DFT results

When hexagonal CdCN$_2$ (cadmium cyanamide) (space group P6$_3$/mmc, hexagonal) is calculated with r2SCAN+D4, the volume of the conventional unit cell (Z = 4) is 208.6 Å³.
We ran SCAN+rVV10 on tetragonal ordered La$_3$Zn$_2$Al$_{0.5}$Ga$_{0.5}$ (space group I4/mmm, tetragonal) and found that its volume of the conventional unit cell is 629.4 Å³ and its number of atoms in the cell is 24.